r2SCAN+U gives NiPtCrO6 [P-31c] a bulk modulus of 168 GPa.
r2SCAN+rVV10 shifted to the HSE06 gap predicts that Rb2Li2HfSe4 [C2/m] has a theoretical onset above band gap of 0.06 eV, an onset of direct absorption at 10 per μm of 3.31 eV, a direct absorption at 589 nm of 2.9 per μm and an efficiency of an ideal solar cell 0.5 μm thick by direct absorption of 22.7 %.
r²SCAN gives rhombohedral EuGe(BO$_3$)$_2$ [R-3, #148] an electron mass (in the ab plane) of 0.63 m_e and an electron mass (along c) of 1.9 m_e.
r²SCAN predicts that cubic NiPtCuIn [F-43m, #216] has an electrons per atom (filled shells, In 5s) of 1.2, a band centre from the Fermi level (filled shells, In 5s) of -6.87 eV, an electrons per atom (filled shells, In 5p) of 2.5 and a band centre from the Fermi level (filled shells, In 5p) of -4.08 eV.
r²SCAN predicts that orthorhombic ZrMoB$_2$ [Amm2, #38] has a volume of 11.7 Å³/atom.
r2SCAN+rVV10 shifted to the HSE06 gap predicts that orthorhombic Sr$_2$MnSnSe$_5$ [Cmc2$_1$, #36] has a theoretical onset above band gap of 0.05 eV, an onset of direct absorption at 10 per μm of 2.13 eV, a direct absorption at 589 nm of 9.7 per μm and an efficiency of an ideal solar cell 0.5 μm thick by direct absorption of 21.7 %.
r²SCAN predicts that orthorhombic Y$_2$B$_4$C [Immm, #71] has a mean Bader charge (Y) of 1.73 e, a mean Bader charge (B) of -0.22 e and a mean Bader charge (C) of -2.57 e.
r²SCAN predicts that trigonal Sr$_3$Cu$_2$Zn$_2$As$_4$ [P-3m1, #164] (evaluated at temperature T = 300 K) has a median free path (heat carriers) of 33 nm, a median speed (heat carriers) of 2.3 km/s and a median lifetime (heat carriers) of 14 ps.
PET-OMat-S+D3(BJ) (machine-learned potential) gives tetragonal ordered Ge$_{0.5}$Si$_{0.5}$O$_2$ [I4$_1$md, #109] (under uniaxial strain of -1% in the [110] direction) a mean lattice thermal conductivity at 300 K of 29.13 W/(m K), a lattice thermal conductivity across the c axis at 300 K of 25.07 W/(m K), a lattice thermal conductivity along the c axis at 300 K of 37.25 W/(m K) and a mean lattice thermal conductivity at 300 K with a single isotope of each element of 30.17 W/(m K).
r²SCAN predicts that Mg2MoIr5B2 [P4/mbm] has an energy of formation of -0.45 eV/atom.
r2SCAN+U predicts that cubic Tl$_4$Mg$_3$MnF$_{12}$ [Im-3m, #229] has a site moments (Mn) of 4.29 μB.
GGA-PBEsol predicts that Y substituting for Sc in ScCuZnAl [F-43m] (1 in 8) has a density of states within about 0.4 eV of the Fermi level of 0.292 states/eV per atom.